When V5W2Mo4 in C2/m is calculated with r²SCAN, the unit-cell volume (Z = 2) is 320.3 Å³ and the volume per atom is 14.56 Å³. We ran GGA-PBEsol on La4Co2Cu in R-3m and found that its unit-cell volume (hexagonal axes) is 493.8 Å³, its number of atoms in the cell is 21 and its volume per atom is 23.52 Å³. We ran PET-OMAD-S (machine-learned potential) on YPd6Bi in P4/mmm and found that its unit-cell volume (Z = 1) is 133.7 Å³ and its volume per atom is 16.71 Å³. When CsI in Fm3̄m, No. 225 is calculated with GGA-PBEsol, the unit-cell volume (8 atoms) is 444.8 Å³. When AuCu in Pmma, No. 51 is calculated with MACE-MPA-0 (machine-learned potential), the unit-cell volume (Z = 2) is 60.56 Å³ and the volume per atom is 15.14 Å³. We ran r²SCAN on Nd₃Sb₅Ti in P6₃/mcm, No. 193 and found that its unit-cell volume is 485.1 Å³ and its number of formula units Z is 2. When N₆NbZr₅ in P6̄m2, No. 187 is calculated with GGA-PBEsol, the unit-cell volume (12 atoms) is 138.4 Å³ and the volume per atom is 11.53 Å³. When SeZn in P3m1, No. 156 is calculated with GGA-PBEsol, the unit-cell volume (16 atoms) is 357.7 Å³. When Ba₃NiO₄ in R3c, No. 161 is calculated with r²SCAN, the unit-cell volume (hexagonal axes) is 886.1 Å³, the number of formula units Z is 6 and the volume per atom is 18.46 Å³. When MgMn2Cl6 in Pnnm is calculated with r²SCAN+U, the unit-cell volume (18 atoms) is 402.8 Å³ and the volume per atom is 22.38 Å³. When B₄Nb₄Si in Immm, No. 71 is calculated with GGA-PBE, the unit-cell volume (18 atoms) is 208.6 Å³ and the volume per atom is 11.59 Å³. When B1 NY is calculated with r²SCAN, the unit-cell volume (8 atoms) is 117.4 Å³. We ran r²SCAN+rVV10 on ordered Hf₀.₅Ti₀.₅Se₂ in C2/m, No. 12 and found that its unit-cell volume (12 atoms) is 284.5 Å³. We ran r²SCAN on Br₂CdO₂Sr₂ in C2/m, No. 12 and found that its unit-cell volume (14 atoms) is 325.4 Å³ and its volume per atom is 23.24 Å³. We ran GGA-PBEsol on Al₁₀MnRe in Imm2, No. 44 and found that its unit-cell volume is 347.1 Å³, its number of formula units Z is 2 and its volume per atom is 14.46 Å³. When Co₂La in I4₁/amd, No. 141 is calculated with r²SCAN, the unit-cell volume (Z = 4) is 233.6 Å³. We ran HSE on Ag₂As₂Ba in I4/mmm, No. 139 and found that its unit-cell volume (10 atoms) is 236.0 Å³ and its volume per atom is 23.60 Å³. When C₁₀H₆Se₂ in P1̄, No. 2 is calculated with HSE06+D3, the unit-cell volume is 439.8 Å³, the number of formula units Z is 2 and the volume per atom is 12.22 Å³. We ran HSE on MgS₆Sn₅ in C2/m, No. 12 and found that its unit-cell volume (Z = 2) is 572.9 Å³. When Cd₄Hg₃S₆Se in R3m, No. 160 is calculated with PET-OMat-S (machine-learned potential), the unit-cell volume (hexagonal axes) is 1135 Å³ and the number of atoms in the cell is 42. We ran GGA-PBEsol on B₂C₂Cd₃Ge₃ in P6̄m2, No. 187 and found that its unit-cell volume is 152.8 Å³ and its number of formula units Z is 1. We ran GGA-PBEsol on Cu2GeS2Se in Imm2 and found that its unit-cell volume is 227.3 Å³ and its number of formula units Z is 2. We ran GGA-PBEsol on ZrSiO4 in P2 and found that its unit-cell volume (18 atoms) is 340.1 Å³. When Ag₃Au in R3̄m, No. 166 is calculated with MACE-MPA-0 (machine-learned potential), the unit-cell volume (hexagonal axes) is 215.8 Å³, the number of formula units Z is 3 and the volume per atom is 17.98 Å³. We ran GGA-PBE on zinc-blende GaSb in F-43m and found that its unit-cell volume is 240.0 Å³ and its number of atoms in the cell is 8. When Li2CrO3 in C2/c is calculated with r²SCAN+U, the unit-cell volume (Z = 4) is 237.1 Å³. When HfO₆ReSr₂ in P2₁/c, No. 14 is calculated with r²SCAN, the unit-cell volume is 260.8 Å³ and the number of formula units Z is 2. We ran r²SCAN on OSe₃Zn₄ in P4̄3m, No. 215 and found that its unit-cell volume (Z = 1) is 156.1 Å³ and its volume per atom is 19.51 Å³. When cubic ZrO2 in Fm-3m is calculated with GGA-PBEsol, the unit-cell volume is 129.9 Å³ and the number of atoms in the cell is 12. We ran SevenNet-l3i5 (machine-learned potential) on RbLaZr2S6 in P4/mmm and found that its unit-cell volume is 251.7 Å³ and its number of formula units Z is 1. When Mn₃Ni₆PdPt₂ in Pmm2, No. 25 is calculated with SevenNet-l3i5 (machine-learned potential), the unit-cell volume is 151.5 Å³ and the number of atoms in the cell is 12. We ran r²SCAN on PtSi₃Sr in I4mm, No. 107 and found that its unit-cell volume (10 atoms) is 185.0 Å³.